First-principles data

crystal & symmetry & case & functional & average binding energy E$_{b}$ of N in the voids of the host lattice [eV/atom] & volumetric swelling on nitrogen uptake [%] & nitrogen atoms accommodated per host formula unit & energy above competing phases after full N insertion [meV atom⁻¹] & abs(ΔV)/number of N atoms inserted [Å^3] \\
\hline
ReV$_{3}$ & Fm$\bar{3}$m, no. 225 & element: N & r2SCAN meta-GGA & 1.18 & 66.2 & 4 & 290 & 8.9 \\